First-principles data

[GGA-PBE] NbRuCo2 (space group P4/mmm): unit cell volume = 51.75 Å³, number of formula units Z = 1
[LDA] Pd8In2Se (space group P4/mmm): unit cell volume (Z = 1) = 170.8 Å³
[GGA-PBEsol] LiHgAs3O6 (space group No. 146): unit cell volume (hexagonal axes, 33 atoms) = 625.2 Å³
[GGA-PBE] SrMgCl4 (space group No. 123): unit cell volume = 151.6 Å³, number of formula units Z = 1, volume per atom = 25.27 Å³
[GGA-PBEsol] Ir7Ga (space group Fm-3m): unit cell volume (32 atoms) = 449.9 Å³
[MACE-MPA-0+D3(BJ) (machine-learned potential)] Sb2SeTe2 (space group Pm): unit cell volume = 297.7 Å³, number of formula units Z = 2
[r2SCAN+U] LiCoAlF6 (space group P312): unit cell volume = 90.18 Å³, number of formula units Z = 1
[PW91] CSiO4 (space group No. 216): unit cell volume = 327.0 Å³, number of atoms in the cell = 24, volume per atom = 13.63 Å³
[r2SCAN+rVV10] BaSrAuP (space group No. 216): unit cell volume = 449.3 Å³, number of atoms in the cell = 16
[r²SCAN] Y2Pd2In3 (space group No. 12): unit cell volume = 310.1 Å³, number of formula units Z = 2, volume per atom = 22.15 Å³
[r²SCAN] ZrNH (space group P4222): unit cell volume (Z = 4) = 133.8 Å³
[r²SCAN] MnFeZn4 (space group No. 71): unit cell volume (12 atoms) = 163.4 Å³
[r2SCAN+U] SrMn(CO3)2 (space group No. 4): unit cell volume (Z = 8) = 941.6 Å³
[SevenNet-0 (machine-learned potential)] Y4BiTe3 (space group No. 65): unit cell volume (Z = 2) = 477.9 Å³, volume per atom = 29.87 Å³
[MACE-MPA-0 (machine-learned potential)] InAlAsSb (space group No. 115): unit cell volume = 235.4 Å³, number of formula units Z = 2, volume per atom = 29.43 Å³
[rev-vdW-DF2] MgGeSi2O6 (space group No. 146): unit cell volume (hexagonal axes) = 350.0 Å³, number of atoms in the cell = 30, volume per atom = 11.67 Å³
[GGA-PBEsol] MnPtNi6 (space group No. 225): unit cell volume = 362.2 Å³, number of formula units Z = 4
[rVV10] gallium(II) sulfide (space group No. 166): unit cell volume (hexagonal axes) = 269.6 Å³, number of formula units Z = 6, volume per atom = 22.47 Å³
[SevenNet-l3i5 (machine-learned potential)] Rb2TeBr5Cl (space group No. 79): unit cell volume = 676.2 Å³, number of formula units Z = 2
[MACE-MPA-0+D3(BJ) (machine-learned potential)] C6N6S3 (space group No. 4) (remark: doubtful: it relaxed to a cell whose proportions differ from the given one's by over 8%): unit cell volume = 488.8 Å³, number of atoms in the cell = 30
[GGA-PBEsol] HfAgInSn (space group No. 47): unit cell volume (Z = 1) = 80.78 Å³
[HISS+SOC] CsRbHg3Sn2S8 (space group No. 1): unit cell volume (Z = 1) = 461.5 Å³, volume per atom = 30.76 Å³
[LDA] LuBiAl2O6 (space group No. 123): unit cell volume (Z = 1) = 98.66 Å³
[GFN1-xTB (tight binding)] SiGe (space group P-6m2): unit cell volume = 92.71 Å³, number of formula units Z = 2
[r²SCAN] lead hydroxybromide (space group No. 160): unit cell volume (hexagonal axes, 12 atoms) = 243.7 Å³
[EAM (force field)] PdCu4 (space group No. 71): unit cell volume = 125.5 Å³, number of formula units Z = 2
[r²SCAN] Mg2PtSi (space group No. 194): unit cell volume = 134.8 Å³, number of atoms in the cell = 8, volume per atom = 16.85 Å³
[MACE-MPA-0 (machine-learned potential)] IrCo5 (space group No. 189): unit cell volume = 69.52 Å³, number of atoms in the cell = 6
[r²SCAN] SrBi2SnO6 (space group No. 146): unit cell volume (hexagonal axes) = 469.1 Å³, number of formula units Z = 3
[HISS] InScAl2Sb4 (space group No. 82): unit cell volume = 512.7 Å³, number of formula units Z = 2, volume per atom = 32.04 Å³
[SevenNet-0 (machine-learned potential)] UFeSe3 (space group No. 63): unit cell volume (20 atoms) = 394.4 Å³, volume per atom = 19.72 Å³
[r²SCAN] Ca3CdO4 (space group No. 65): unit cell volume = 216.6 Å³, number of atoms in the cell = 16